First-principles data

Formula  Space group  Functional  Result
ordered Si<sub>1.5</sub>Ge<sub>0.5</sub>C  Cc  PET-OMat-S (machine-learned potential)  cell volume 322.3 Å³; number of atoms in the cell 24
ordered ZnS<sub>0.5</sub>Se<sub>0.5</sub>  Cm  r2SCAN meta-GGA  cell volume (8 atoms) 168.8 Å³; volume per atom 21.10 Å³
Ba2ZnO3  Pnma  HSE06 hybrid DFT  cell volume (24 atoms) 411.6 Å³
cobalt germanide (CoGe)  P6/mmm  r2SCAN+rVV10  cell volume 80.28 Å³; number of formula units Z 3; volume per atom 13.38 Å³